Simulation summary

Sr3Ga2As4 (C2/c) by r2SCAN and r2SCAN+rVV10 -> optical permittivity ε_opt 9.20, ε_ionic 7.76, optical refractive index 3.03, n_max − n_min 0.221, normal-incidence reflectivity from ε_∞ 0.254, electronic polarizability 42.0 Å³ per formula unit
Li3TaO4 (lithium orthotantalate) (P2/c) by HSE06 -> optical permittivity ε_opt 3.45, optical refractive index 1.86, n_max − n_min 0.041, normal-incidence reflectivity from ε_∞ 0.090, electronic polarizability 7.98 Å³ per formula unit